DFT results

Formula & Symmetry & Theory & Minimum vertical separation between the two lowest conduction bands near the CBM (HSE06, up to 5 eV) [eV] \\
\hline
In$_{3}$AsTe$_{6}$ & P$\bar{1}$, No. 2 & hybrid DFT (HSE06) & 0.12 \\